1. TiVW [No. 156]: r2SCAN in-plane ρλ product 8.940 10⁻¹⁶ Ω m², c-axis resistivity scaling figure of merit (ρ0λ) 6.354 10⁻¹⁶ Ω m²
2. Zr2AuCd [P4mm]: r2SCAN in-plane ρλ product 18.02 10⁻¹⁶ Ω m², c-axis resistivity scaling figure of merit (ρ0λ) 65.38 10⁻¹⁶ Ω m²
3. δ′-niobium mononitride [No. 194]: PBEsol in-plane ρλ product 24.00 10⁻¹⁶ Ω m², c-axis resistivity scaling figure of merit (ρ0λ) 16.30 10⁻¹⁶ Ω m²
4. SrCa2AgN [No. 123]: PBEsol in-plane ρλ product 21.61 10⁻¹⁶ Ω m², c-axis resistivity scaling figure of merit (ρ0λ) 20.74 10⁻¹⁶ Ω m², ν_VRH 0.256, vL (polycrystal) 4.646 km s⁻¹, polycrystalline transverse sound velocity 2.662 km s⁻¹, θD^el 305.1 K